Calculated properties

According to r²SCAN, CsVP$_2$S$_7$ (C2, No. 5) has a cell volume V of 574.9 Å³ and a number of atoms in the cell of 22.
At the r2SCAN+rVV10 level, matlockite-type PbBrF shows a cell volume V (6 atoms) of 131.4 Å³.